Calculated properties

formula & space group & functional & remark & result \\
\hline
SrLa$_2$Au$_3$ & P4/mmm & r²SCAN & - & unit cell volume (6 atoms) 163.9 Å³ \\
Al$_2$IrO$_5$ & P2$_1$/c & r²SCAN & - & unit cell volume 592.6 Å³; number of atoms in the cell 64 \\
AlW$_5$ & C2/m & HSE06 & - & unit cell volume 187.6 Å³; number of formula units Z 2 \\
Ca$_5$Fe$_2$Cd & I4/mcm & PBE & - & unit cell volume 935.7 Å³; number of formula units Z 4 \\
bcc V & - & SCAN & - & unit cell volume (2 atoms) 26.17 Å³ \\
In$_4$AlGaP$_4$As$_2$ & C222 & PBE & - & unit cell volume 609.5 Å³; number of formula units Z 2 \\
hcp Ti & - & PBE & - & unit cell volume 35.01 Å³; number of atoms in the cell 2; volume per atom 17.50 Å³ \\
NbNO$_2$F$_6$ & C2/m & SevenNet-l3i5+D3(BJ) (machine-learned potential) & doubtful: it relaxed to a cell whose proportions differ from the given one's by over 8% & unit cell volume 305.8 Å³; number of atoms in the cell 20 \\
Ag$_2$CdGeSe$_2$Te$_2$ & P1 & PET-MAD-S 1.6+D3(BJ) (machine-learned potential) & - & unit cell volume 228.7 Å³; number of atoms in the cell 8 \\
LaYO2 & C2/m & r²SCAN & - & unit cell volume (16 atoms) 294.4 Å³; volume per atom 18.40 Å³ \\
ZrCoSn & P$\bar{6}$2m & r²SCAN & - & unit cell volume (9 atoms) 158.8 Å³ \\
KMg(SO$_4$)$_2$ & P$\bar{1}$ & r²SCAN & - & unit cell volume (Z = 1) 163.4 Å³ \\